Task: estimate the r2SCAN+SOC result for hexagonal Ti4C2SSe [P-6m2].
Answer: unit cell volume (8 atoms) 103.5 Å³ and volume per atom 12.94 Å³

Q: What does DFT (PBEsol) give for trigonal Mg2Zn4S5Te [P3]?
A: The unit cell volume is 259.3 Å³ and the number of formula units Z is 1.

Q: What does DFT (PBEsol) give for MgPd5Al4 [P4/mmm]?
A: The unit cell volume (Z = 1) is 144.3 Å³.

Q: What does DFT (r2SCAN) give for La2WO4(TeO3)2 [C2/c]?
A: The unit cell volume (Z = 4) is 885.0 Å³.

Q: What does DFT (PBEsol) give for tetragonal HfH2?
A: The unit cell volume (Z = 2) is 50.78 Å³.

Task: estimate the PET-OMat-S (machine-learned potential) result for orthorhombic RuPd3Ir2Si3 [Imm2].
Answer: unit cell volume 516.8 Å³ and number of formula units Z 4

Q: What does DFT (PBEsol) give for fluorite-type CoSi2 [Fm-3m]?
A: The unit cell volume (12 atoms) is 151.1 Å³.

Task: estimate the revPBE result for triclinic InGaP2N4O2 [P1].
Answer: unit cell volume 131.9 Å³ and number of formula units Z 1